First-principles data

[r²SCAN+rVV10] orthorhombic PdS2 (Pbca): computed monolayer E_g,dir − E_g = 0.44 eV, monolayer ionization potential = 5.75 eV, vacuum potential step across an isolated monolayer = 0.00 eV, computed ΔE_g (free-standing 1L − bulk) = 1.35 eV, 2D magnetization M_2D of a freestanding layer = 0 μB per nm²